Formula  Space group  Case  Method  Remark  Result  experiment
zirconium trisulfide (ZrS3)  Cmcm, No. 63  F_S defect, Wyckoff position 4c at (0, 0.72, 0.25), growth conditions giving the defect its lowest formation energy  r²SCAN+rVV10 with HSE06 band edges  -  ΔHf (EF = E_VBM + Eg/2) 1.12 eV  -
Ag2In2TeSe3  C2, No. 5  -  r²SCAN+rVV10  -  slope of Eg versus pressure 28.0 meV/GPa; theoretical ∂Eg/∂(ln V) -1.42 eV; theoretical change in the smallest direct energy gap per unit volumetric strain -1.42 eV; bulk modulus −V(∂P/∂V) 50.9 GPa  -
Rb3K3Se4S2  P-62m  -  r²SCAN+rVV10  -  heat of formation -1.10 eV/atom  -
Ag2CdGeS4  Pmn21  Sr on Ag's site, in the growth that favours it most  r²SCAN with HSE06 band edges  further charges may be stable  ΔHf (EF = E_VBM + Eg/2) 1.13 eV  -
Li2SrPbCl6  R3  -  HSE06  -  theoretical minimum direct energy gap 4.89 eV; theoretical band gap including spin-orbit coupling 4.39 eV; theoretical smallest same-k valence-to-conduction gap with SOC 4.39 eV  -
FeCo5Pt6  Immm, No. 71  -  r2SCAN  -  shortest Co–Pt bond length 2.65 Å; shortest Fe–Pt bond length 2.65 Å  -
LuCo2Ge2  I4/mmm  Ta substituting for Lu, 1 in 5  r2SCAN  -  a 3.836 Å; unit cell dimension c 9.976 Å; mean distance between the dopant and its 16 nearest neighbours 3.050 Å; relative change in volume per atom -2.286 %  -
β-BaV2(P2O7)2  -  -  r²SCAN+U  -  EFG tensor eigenvalue Vzz for Ba 14.1 ×10²¹ V/m²; Ba quadrupolar asymmetry parameter ηQ 0.67; Ba NQCC (absolute value) 80.6 MHz; highest NQR transition frequency for Ba 43.2 MHz; EFG tensor eigenvalue Vzz for V -8.38 ×10²¹ V/m²; V quadrupolar asymmetry parameter ηQ 0.24  -
Zr4WZn3  P4/mmm  -  r2SCAN  -  imaginary part of the interband dielectric function at 0.5 eV 51; imaginary part of the interband dielectric function at 0.75 eV 36; imaginary part of the interband dielectric function at 1 eV 32; imaginary part of the interband dielectric function at 1.25 eV 31; imaginary part of the interband dielectric function at 1.5 eV 20; imaginary part of the interband dielectric function at 2 eV 21  -
IrNi5  C2/m  -1.6% uniaxial strain along [001]  PBEsol+DMFT  -  theoretical band gap 0.00 eV  -
Ru2ZrGa  P4/mmm, No. 123  -  r2SCAN  -  ωp 5.02 eV; root-mean-square Fermi velocity 5.31 ×10⁵ m/s; ρλ 11.1 ×10⁻¹⁶ Ω m²; smallest intraband plasma frequency 4.51 eV; max. plasma freq. 5.92 eV; ρλ along the most favorable axis 8.55 ×10⁻¹⁶ Ω m²  -
Sc2WC2N  P-3m1, No. 164  gap: HSE06, wavelength: 248, period: 100, width: 30, height: 150  r²SCAN, with independent particles  -  real part of the film's complex refractive index at 248 nm 2.91; imaginary part of the film's refractive index at 248 nm 2.02  -
AlGaB2Sb3As  Pm, No. 6  -  HSE06  -  V/N 21.8 Å3/atom  -
CsK2TiF6  P21/c, No. 14  -  r²SCAN+U  -  depth of the opposite-spin VBM below the overall VBM 4.52 eV; absolute difference between majority- and minority-spin CBM energies 0.47 eV  -
Ca2BN2H  Pnma  -  r2SCAN  -  mean atoms-in-molecules (AIM) charge on Ca 1.54 e; mean atoms-in-molecules (AIM) charge on B 2.09 e; mean atoms-in-molecules (AIM) charge on N -2.20 e; mean atoms-in-molecules (AIM) charge on H -0.76 e  -
AuMnS2  P2/c, No. 13  -  PBEsol  -  net magnetic moment μ 0.51 Bohr magnetons per atom  -
CsHfON  Pca21, No. 29  -  r²SCAN shifted to the HSE06 gap  -  a-axis refractive index at 589 nm 2.01; b-axis refractive index at 589 nm 2.01; index of refraction for c-polarized light (589 nm) 2.04  -
HfTiMnIr  P4mm, No. 99  -  LDA  -  lowest zone-centre optic mode frequency (negative when imaginary) 115.4 cm-1  -
Th3P4-type zirconium(IV) nitride  -  -  r2SCAN  -  static relative permittivity 44.1  Zr3N4 (amorphous): static permittivity = 36 (film, grown by atomic layer deposition)
film of MoO3(100) on Ar(110)  -  -  r²SCAN+rVV10 with HSE06 band edges  -  valence band offset ΔEv (positive if lower in the substrate) 1.44 eV; conduction band offset ΔEc (positive if lower in the substrate) -5.77 eV  -
Hf5Al3C  P63/mcm  -  r2SCAN  -  density of states at the Fermi energy 0.67 per eV per atom  -
Mg6PdCu  I4/mmm  -  r2SCAN  -  imaginary part of the interband dielectric function at 0.5 eV 43; imaginary part of the interband dielectric function at 0.75 eV 36; imaginary part of the interband dielectric function at 1 eV 29; imaginary part of the interband dielectric function at 1.25 eV 38; imaginary part of the interband dielectric function at 1.5 eV 34; imaginary part of the interband dielectric function at 2 eV 16  -
In2Ga3P4Sb  R3m  -4.5% uniaxial strain along [11-20]  PBEsol  -  E(ε) − E(0) 14.97 meV per atom; uniaxial tensile stress (negative in compression) -4.664 GPa  -
CuGaSTe  Cc, No. 9  -  PBEsol  without LO-TO splitting  highest Γ-point phonon frequency 329 cm-1  -
Te2SO7  Pmn21, No. 31  -  r²SCAN+rVV10  -  heat of formation -1.25 eV/atom  -
LiCrP2S6  C2/c  -  r²SCAN+rVV10  -  elastic tensor component C44 7.7 GPa; elastic tensor component C55 8.8 GPa; elastic tensor component C66 33.2 GPa; elastic tensor component C15 1.6 GPa; elastic tensor component C25 -2.0 GPa; elastic tensor component C35 0.7 GPa  -
RuCo2Ni3Al6  P2/m  In substituting for Al (site 2 of 3), 8.33% In  HSE06  doubtful  total spin moment per cell 4.999 Bohr magnetons  -
Sc3Pd2In  P4/mmm, No. 123  -  r2SCAN  -  V/N 19.4 Å3/atom  -
ScCo4Zn  F-43m  +4.5% uniaxial strain along [111], other dimensions held  PBEsol+DMFT  -  maximum long-time d-shell magnetic moment in the paramagnetic phase 0.651 Bohr magnetons; instantaneous d-shell moment (maximum over sites) 1.540 Bohr magnetons; ratio of the quasiparticle effective mass to the band mass 2.112  -
manganese phosphide (MnP)  Cmcm, No. 63  -  SevenNet-l3i5 (machine-learned potential)  doubtful: it relaxed to a cell whose proportions differ from the given one's by over 8%  lowest zone-centre optic mode frequency (negative when imaginary) 157.4 cm-1  -
Sc2Co5SnB2  P4/mbm, No. 127  -  r2SCAN  -  ωp 2.47 eV; root-mean-square Fermi velocity 3.20 ×10⁵ m/s; ρλ 28.1 ×10⁻¹⁶ Ω m²; smallest intraband plasma frequency 1.92 eV; max. plasma freq. 3.31 eV; ρλ along the most favorable axis 18.7 ×10⁻¹⁶ Ω m²  -
Ba4Pd3Pt  Pmm2, No. 25  -  r2SCAN  -  N(EF) with SOC 0.12 per eV per atom  -